1. Cl$_3$FeMn$_7$O$_{10}$ in No. 225: r2SCAN+U C11 211 GPa, C12 97.6 GPa, C44 55.5 GPa